First-principles data

## Sn₂Ni₃Sc₂ in Cm
MACE-MPA-0 (machine-learned potential) results
conventional cell volume (14 atoms): 238.8 Å³

## KTl2LaBr6 in P21/c
r2SCAN+rVV10 results
volume of the conventional unit cell: 719.8 Å³
number of formula units Z: 2
volume per atom: 35.99 Å³

## AlPdMg in Imma
DFT (r2SCAN) results
unit-cell volume: 198.5 Å³
number of formula units Z: 4

## CdZnTe₂ in P-4m2
mBEEF results
unit cell volume: 127.4 Å³
number of formula units Z: 1

## AgPt₅ in Pm
DFT (PBEsol) results
unit cell volume (Z = 1): 91.64 Å³
volume per atom: 15.27 Å³

## ZnNiLaSi₂ in I-4m2
DFT (r2SCAN) results
unit cell volume (10 atoms): 171.1 Å³

## MgScAlO4 in R3m
DFT-LDA results
volume of the unit cell (hexagonal axes, Z = 3): 220.1 Å³

## Al₂Ti₅C₂N in R-3m
PET-OMat-S (machine-learned potential) results
volume of the conventional unit cell (hexagonal axes): 390.0 Å³
number of formula units Z: 3

## InB₃N₃P in Amm2
r2SCAN+D3(BJ) results
unit cell volume: 306.5 Å³
number of formula units Z: 2
volume per atom: 19.16 Å³

## PbV2O7 in P21
r2SCAN+U results
unit cell volume: 342.2 Å³
number of atoms in the cell: 20

## MnSrCs₂I₄Br₂ in I4/mmm
HSEsol results
unit cell volume: 820.0 Å³
number of atoms in the cell: 20
volume per atom: 41.00 Å³

## ZrHfS₄ in C2/m
PET-OMAD-S+D3(BJ) (machine-learned potential) results
unit cell volume (12 atoms): 244.1 Å³
volume per atom: 20.34 Å³

## W₂NbSi₆ in C222
MS-B86bl results
cell volume V: 246.9 Å³
number of formula units Z: 2

## NiRu₃Hf₂ in R-3m
PET-OMat-S (machine-learned potential) results
cell volume V (hexagonal axes, 18 atoms): 282.5 Å³

## BiF₅ in I4/m
r2SCAN+rVV10 results
unit cell volume (Z = 2): 168.6 Å³

## VTiO₄ in I-4m2
DFT (PBEsol) results
volume of the unit cell: 131.2 Å³
number of atoms in the cell: 12
volume per atom: 10.93 Å³

## TaScO₄ in P-4m2
DFT-LDA results
volume of the conventional unit cell (Z = 1): 60.87 Å³

## Nb₈Hf₈CsSi₁₆Sb₉Te₇ in Cm
r2SCAN+rVV10 results
cell volume (98 atoms): 2235 Å³

## Hf5ZrGa2N2 in Amm2
PET-MAD-S 1.6 (machine-learned potential) results
conventional cell volume: 328.2 Å³
number of formula units Z: 2

## CdCu₂SiO₂Te₂ in C2
DFT (PBEsol) results
unit cell volume: 301.6 Å³
number of formula units Z: 2

## GaAlZn₂Ag₂Te₆ in P1
PET-OMAD-S+D3(BJ) (machine-learned potential) results
conventional cell volume: 339.6 Å³
number of formula units Z: 1

## Mn2FeGe3 in P3
DFT (r2SCAN) results
cell volume V: 332.2 Å³
number of formula units Z: 4

## NiNbSi₂ in P4/nmm
PET-OMat-S (machine-learned potential) results
cell volume (8 atoms): 111.6 Å³

## SrLi₂Se₂ in P-3m1
PET-OMat-S (machine-learned potential) results
cell volume: 117.2 Å³
number of formula units Z: 1
volume per atom: 23.44 Å³

## Cr2IrSe5 in Pm
r2SCAN+rVV10 results
unit-cell volume: 313.3 Å³
number of atoms in the cell: 16
volume per atom: 19.58 Å³

## Al₂Cr₃HfC₂ in P3m1
MS-PBEl results
unit-cell volume: 98.07 Å³
number of formula units Z: 1

## AlGaInScO₆ in R3
MS0 results
unit cell volume (hexagonal axes): 312.7 Å³
number of formula units Z: 3

## AlIn₅As₆ in P3m1
r2SCAN+rVV10 results
conventional cell volume (Z = 1): 326.1 Å³
volume per atom: 27.17 Å³

## rock salt TiC in Fm-3m
DFT (PBEsol) results
unit cell volume (Z = 4): 79.21 Å³

## GeSi3O8 in P3
MACE-MPA-0 (machine-learned potential) results
volume of the unit cell (12 atoms): 201.0 Å³

## TlHCl₂ in R-3m
DFT-LDA results
conventional cell volume (hexagonal axes): 354.8 Å³
number of atoms in the cell: 12

## HfSiO4 in P63mc
DFT (r2SCAN) results
unit cell volume: 275.4 Å³
number of atoms in the cell: 12